Computed values

We ran r2SCAN+U on Ba2CoMoO6 (space group Fm-3m) and found that its net magnetization is 0.00 μ_B/atom.
We ran r2SCAN on Nb2MoO8 (space group P1) (remark: signs depend on the cell's orientation) and found that its r11 is 6.24 pm/V, its r53 is 5.45 pm/V, its r43 is 4.12 pm/V, its r22 is 3.84 pm/V, its r32 is 1.25 pm/V and its r31 is 1.13 pm/V.
When a film of Ni3Se2(01-12) on Gd2Ti2O7(110) is calculated with r2SCAN+rVV10, the shortest distance across the interface is 1.94 Å and the interfacial dipole is 0.80 eV.
When CuSiP2 (space group Ima2, orthorhombic) is calculated with PBEsol, the formation enthalpy is -0.14 eV per atom.
We ran r2SCAN on BaPt2Sn (space group Pmmn, orthorhombic) and found that its density of states at the Fermi level is 0.42 per eV per atom.
When KNaBa4C12H7 (space group P3m1, trigonal) is calculated with r2SCAN, the average volume per atom is 14.9 Å3/atom.
We ran r2SCAN on Ba2Pd4CuSn3 (space group P-4m2, tetragonal) and found that its average volume per atom is 23.5 Å3/atom.
When SrZn11 (space group I41/amd) is calculated with r2SCAN, the median phonon energy weighted by contribution to the resistivity at 77 K is 13 meV.
We ran r2SCAN on Ti4GeSb7 (space group Pm, monoclinic) and found that its Drude plasma energy ħΩ_p is 2.03 eV, its square root of the mean-square Fermi velocity is 2.97 ×10⁵ m/s, its figure of merit ρ_0λ is 38.4 ×10⁻¹⁶ Ω m², its minimum plasma energy ħω_p is 0.84 eV, its largest principal plasma frequency is 2.72 eV and its electrical resistivity times electron mean free path (ρ·λ) for transport along the best axis is 22.2 ×10⁻¹⁶ Ω m².
When BaYCoMnO5 (space group Cm) is calculated with r2SCAN+U, the average self-force constant of Ba is 93 N/m, the average self-force constant of Y is 160 N/m, the average self-force constant of Co is 212 N/m, the average self-force constant of Mn is 271 N/m and the average self-force constant of O is 127 N/m.
When a-Zr-Al-Ti-O (cation ratio Zr:Al:Ti = 58:37:5) is calculated with r2SCAN+rVV10 (remark: a learned potential made the glass), the density is 4.70 g/cm3.
When silicon monoselenide (space group Pnma, orthorhombic) is calculated with r2SCAN+rVV10, the average volume per atom is 22.1 Å3/atom.